{"formula": "tetragonal SrRhAl₆", "sg": "P4/mmm, #123", "xc": "WC", "unit cell volume [Å³]": 156.6, "number of formula units Z": 1, "volume per atom [Å³]": 19.57}
{"formula": "triclinic AgPd(IO₃)₃", "sg": "P1̄, #2", "xc": "MS2", "unit cell volume (Z = 2) [Å³]": 439.6}
{"formula": "tetragonal Hg₃BeS₄", "sg": "I4̄2m, #121", "xc": "r²SCAN+rVV10", "unit cell volume (Z = 2) [Å³]": 353.3}
{"formula": "Al5P2Sb3", "sg": "R3m", "xc": "DFT-PBEsol", "unit cell volume (hexagonal axes) [Å³]": 763.6, "number of formula units Z": 3, "volume per atom [Å³]": 25.45}